revTPSS predicts that LaAg2Pb2 in I4/mmm has a theoretical VBM–CBM gap of 0.00 eV.
r2SCAN meta-GGA gives ScMnZn11 in C2/m a net magnetic moment μ of 0.00 μB per atom.
r2SCAN+rVV10 predicts that C8H12N2S4 in P21/c has a main component Vzz of the EFG tensor at N of -6.72 ×10²¹ V/m², an EFG asymmetry (N) of 0.44, a modulus of the nitrogen nuclear quadrupole coupling e²Qq/h of 3.32 MHz and a max. NQR freq. (N) of 2.85 MHz.
DSH gives SrBiAsO6 in P312 (+1.2% biaxial strain in the (0001) plane) a theoretical VBM–CBM gap of 4.59 eV.
r2SCAN+rVV10 gives CrSe2 in P63/mmc (at 600 K) a median group velocity of heat-carrying phonons along the direction of highest thermal conductivity of 2.3 km s⁻¹ and a median phonon lifetime (heat-carrying modes, κ_max direction) of 15 ps.
r2SCAN meta-GGA gives Ca5Ga2N4 in Cmce (remark: without LO-TO splitting) a highest-frequency Γ mode without LO–TO splitting of 570 cm^-1.
r2SCAN meta-GGA predicts that Y2ScZrO in P4/mmm has an interband part of Im ε(ω) at a photon energy of 0.5 eV of 36, an interband part of Im ε(ω) at a photon energy of 0.75 eV of 26, an interband part of Im ε(ω) at a photon energy of 1 eV of 26, an interband part of Im ε(ω) at a photon energy of 1.25 eV of 25, an interband part of Im ε(ω) at a photon energy of 1.5 eV of 23 and an interband part of Im ε(ω) at a photon energy of 2 eV of 15.
r2SCAN meta-GGA predicts that Ba4PbO5 in I4 (remark: has imaginary modes) has a maximum imaginary frequency in the phonon spectrum (given as negative) of -70 cm^-1, a largest phonon frequency in the Brillouin zone of 493 cm^-1 and a highest zone-center longitudinal optical phonon frequency of 486 cm^-1.
DD-r2SCANH predicts that Na3Mg2BiO6 in C2/m (remark: doubtful) has a theoretical largest spacing between adjacent energy levels near the Fermi level of 4.970 eV.
HSE06 hybrid DFT predicts that Rb2MgCl2Br2(100) surface in I4/mmm (10.0 Å film) has a surface formation energy of 0.18 J/m².
r2SCAN+rVV10 predicts that C5H9O4PS in Pna21 has an energy above the convex hull of 205 meV atom⁻¹, a cohesion energy of 4.43 eV atom⁻¹ and a ρ_calc of 1.75 g/cm^3.
HSE06 hybrid DFT gives GaAl7O12 in R-3 a theoretical VBM–CBM gap of 7.41 eV.
r2SCAN meta-GGA gives CaLa2Zn6 in P6/mmm (+1.5% uniaxial strain along [0001], other dimensions held) a D(E) averaged from about 0.2 eV below to about 0.2 eV above EF of 0.731 states/eV per atom, an E_strained − E_unstrained of 0.825 meV atom⁻¹ and a σ (uniaxial, tension positive) of 0.913 GPa.
r2SCAN meta-GGA gives U2Fe3Al in P63/mmc (remark: doubtful) a C13 of 52.14 GPa, a C33 of 228.4 GPa, a C44 of 43.51 GPa, a max. atomic spin moment ms of 2.236 μB, a ν_VRH of 0.371 and a vL (polycrystal) of 3.510 km s⁻¹.
r2SCAN meta-GGA gives Zr2O(AsO4)2 in Cmce (at 600 K) a frequency at which the normalised accumulated lattice thermal conductivity for 100 nm crystallites reaches 50% of 91 cm^-1 and a frequency at which the normalised accumulated lattice thermal conductivity for 100 nm crystallites reaches 90% of 423 cm^-1.
r2SCAN meta-GGA gives BiMg2O2(PO4) in Pnma (remark: without LO-TO splitting) a highest-frequency Γ mode without LO–TO splitting of 1149 cm^-1.
r2SCAN meta-GGA predicts that Ba2Cu2P2Te2O13 in C2/c has a stiffness coefficient c46 of -10.6 GPa.
rVV10 gives a 2D sheet of ordered PtS0.5Se1.5 in P21/m (1 layer) a cleaving energy of 0.50 J/m².
r2SCAN+U gives Ba3FeO4 in R-3c an average on-site plus induced spin moment μs per Fe of 4 μB.
Boltzmann equation in r2SCAN+rVV10 gives Au3Sn5P6 in I-43m (temperature: 300) an average phonon broadening relative to mode frequency at room temperature from the BTE with the r2SCAN functional of 10.93 %.
r2SCAN + SOC predicts that Mg3VBr8 in R-3m has a V orbital moment for magnetization along the a axis of -0.007 μB.
HSE06 + SOC predicts that p-type transport in BaIn2P2 in P21/m has an absolute Seebeck coefficient S(T = 300 K) at doping level N = 1e+18 cm⁻³ of 470 μV K⁻¹, an absolute Seebeck coefficient S(T = 300 K) at doping level N = 1e+19 cm⁻³ of 274 μV K⁻¹ and an absolute Seebeck coefficient S(T = 300 K) at doping level N = 1e+20 cm⁻³ of 104 μV K⁻¹.
r2SCAN meta-GGA predicts that Y6RhAg5 in Cmmm has an interband part of Im ε(ω) at a photon energy of 3 eV of 6.9 and an interband part of Im ε(ω) at a photon energy of 5 eV of 7.3.
r2SCAN+U predicts that La7Mo7O30 in R-3 has a V/N of 13.2 A^3/atom.
HSE06+D3 gives SbN9 in R-3 (at 1 GPa) a theoretical minimum direct band gap of 3.756 eV and a median of the energy distribution of optical transitions of 7.079 eV.
r2SCAN meta-GGA gives Sr5(BO3)3Br in C2221 (remark: signs depend on the cell's orientation) an ionic contribution to the electro-optic coefficient r41 of 0.01 pm/V, an ionic contribution to the electro-optic coefficient r63 of 0.10 pm/V and an ionic contribution to the electro-optic coefficient r52 of 0.19 pm/V.
r2SCAN meta-GGA gives ordered Cs0.5K2.5As in P3m1 a theoretical VBM–CBM gap of 0.40 eV.
SevenNet-l3i5 (machine-learned potential) predicts that Zr8Mo in I4/mmm (remark: doubtful: it relaxed to a cell whose proportions differ from the given one's by over 8%) has a V/N of 22.7 A^3/atom.
EAM (force field) gives Pt2Cu3Ag2 in R3m a lowest ω_opt(Γ) (< 0 if imaginary) of 33.72 cm^-1.
r2SCAN meta-GGA predicts that Ni2In3 on Ga2AsSb(001) has an interfacial energy of 0.69 J/m².
r2SCAN with HSE06 band edges gives the F_Se defect in Zn3BeSe4 in I-42m a (-1/+1) charge transition level above the VBM of 1.92 eV and a (-1/+1) charge transition level below the CBM of 1.06 eV.
r2SCAN+rVV10 gives La3P2 in P-3m1 a net magnetic moment μ of 0.11 μB per atom.